First-principles data

| compound | space group | functional | result | measured |
|---|---|---|---|---|
| fcc Pd | - | r²SCAN | density of electronic states g(E) within roughly 0.2 eV on either side of the Fermi level 2.061 states/eV per atom; mean magnitude of the group velocity on the Fermi surface 2.886 10⁵ m/s; polarization-averaged intraband plasma energy 7.283 eV; ρ$_{0λ}$ averaged over transport directions 4.493 10⁻¹⁶ Ω m² | plasma energy = 6.5 eV (crystalline, Drude fit) |
| LaB$_3$O$_6$ | C2/c, no. 15 | r²SCAN | density 4.20 g/cm^3; energy relative to the most stable decomposition products 2 meV atom⁻¹; atomisation energy per atom 6.93 eV per atom | density = 4.219 g/cm³ (single crystal, calculated from X-ray cell) |